Computed values

Na2YKI5Br (space group P1) by HSE06 → mean atomic volume 42.3 A^3/atom
tetragonal CuGeSiZr (space group P4/nmm, No. 129) by r²SCAN → mean atomic volume 16.0 A^3/atom
cubic Ni4UZn (space group F-43m, No. 216) by r2SCAN+rVV10 → mean atomic volume 13.1 A^3/atom
trigonal Ni2PtRu3 (space group P3m1, No. 156) by r²SCAN → mean atomic volume 13.1 A^3/atom
trigonal Co3Ge2Si (space group P-3m1, No. 164) by PBEsol → mean atomic volume 11.5 A^3/atom
SrPdNi4 (space group P-6m2) by r²SCAN → mean atomic volume 15.2 A^3/atom
tetragonal Al2CuS4 (space group P-42m, No. 111) by r²SCAN → mean atomic volume 20.2 A^3/atom
Zr3Ti6SbO20 (space group P1) by r²SCAN → mean atomic volume 10.8 A^3/atom